Simulation summary

Q: What does r2SCAN meta-GGA give for ZnO (zinc monoxide) in F-43m?
A: The formation energy is -1.63 eV per atom.
When ZnO (P63mc) is measured, the formation enthalpy is -348.28 kJ/mol, or -1.8048 eV/atom (298.15 K).

Q: What does r2SCAN meta-GGA give for BaPt2Zn in R-3m?
A: The formation energy is -0.73 eV per atom.

Q: What does DFT (PBEsol) give for Ba2MgAlBO6 in R3m?
A: The formation energy is -2.74 eV per atom.

Q: What does MS0 give for Ba3Hf3As2P4 in P-1 (remark: doubtful: it includes the strain energy of another functional's geometry)?
A: The formation energy is -1.16 eV per atom.

Q: What does r2SCAN meta-GGA give for Th3Cu4Si4 in Immm?
A: The formation energy is -0.67 eV per atom.

Task: estimate the r2SCAN meta-GGA result for PaSiB in P-6m2.
Answer: formation energy -0.59 eV per atom

Q: What does r2SCAN meta-GGA give for Hf6HgPb2 in P-62m?
A: The formation energy is -0.09 eV per atom.

Task: estimate the r2SCAN meta-GGA result for PbCd2F8 in I-42m.
Answer: formation energy -2.29 eV per atom

Q: What does DFT-LDA give for In2PbBr2I2 in C2/m (remark: doubtful: it includes the strain energy of another functional's geometry)?
A: The formation energy is -0.80 eV per atom.

Q: What does r2SCAN meta-GGA give for W2CrIr9 in P4/mmm?
A: The formation energy is -0.31 eV per atom.

Task: estimate the DFT (PBEsol) result for tetragonal scheelite bismuth vanadium tetraoxide.
Answer: formation energy -2.05 eV per atom

Task: estimate the r2SCAN meta-GGA result for spinel CuInSnS4 in Imma.
Answer: formation energy -0.59 eV per atom

Q: What does DFT-LDA give for Fe3Cu in P63/mmc?
A: The formation energy is 0.11 eV per atom.

Task: estimate the r2SCAN meta-GGA result for Sr6Au3N in P21/c.
Answer: formation energy -0.67 eV per atom

Q: What does HSE06 hybrid DFT give for Y4Cu4W7O29(SeO3) in P1?
A: The formation energy is -2.17 eV per atom.

Q: What does r2SCAN+D3(BJ) give for ordered Hf0.5Ti0.5TaPtS6 in P1?
A: The formation energy is -1.10 eV per atom.

Task: estimate the r2SCAN meta-GGA result for BiPtSe in P213.
Answer: formation energy -0.39 eV per atom

Task: estimate the vdW-DF2 result for SiO2 in C2/m.
Answer: formation energy -2.63 eV per atom
In experiments on SiO2 (alpha quartz, P3121), the formation enthalpy is -910.94 kJ/mol.

Q: What does r2SCAN meta-GGA give for In3GaAl3P7 in R3m?
A: The formation energy is -0.52 eV per atom.

Q: What does r2SCAN meta-GGA give for WRu4NiAl2 in R-3m?
A: The formation energy is -0.37 eV per atom.

Q: What does r2SCAN+rVV10 give for CsPaSe3 in Pm-3m?
A: The formation energy is -1.64 eV per atom.

Q: What does r2SCAN+rVV10 give for C14H24FeKN8 in I4/m?
A: The formation energy is -0.08 eV per atom.

Q: What does PET-MAD-S 1.6 (machine-learned potential) give for Ti5SbP2 in I4/mcm?
A: The formation energy is -1.05 eV per atom.

Task: estimate the PET-MAD-S 1.6+D3(BJ) (machine-learned potential) result for MgHg6Te7 in R3m.
Answer: formation energy -0.31 eV per atom

Task: estimate the RPA@r2SCAN result for NbW in P4/mmm.
Answer: formation energy -0.03 eV per atom

Q: What does r2SCAN meta-GGA give for La2NiIr3Si4 in P-4m2?
A: The formation energy is -0.98 eV per atom.

Task: estimate the HSE06 hybrid DFT result for CaGaSi in Imma.
Answer: formation energy -0.31 eV per atom

Q: What does r2SCAN+rVV10 give for NaI in Fm-3m?
A: The formation energy is -1.47 eV per atom.
When NaI (Fm-3m) is measured, the formation enthalpy is -288 kJ/mol (298 K).

Task: estimate the r2SCAN meta-GGA result for Ca6PtO8 in Fm-3m.
Answer: formation energy -2.76 eV per atom

Task: estimate the r2SCAN+U result for Zn3Co2Al4O12 in C2/m.
Answer: formation energy -2.47 eV per atom

Task: estimate the r2SCAN meta-GGA result for Y2MnPd4As3 in P-4m2 (remark: doubtful: it includes the strain energy of another functional's geometry).
Answer: formation energy -0.89 eV per atom

Q: What does DFT-LDA give for Ag3SbO4 in R3c (remark: doubtful)?
A: The formation energy is -0.55 eV per atom.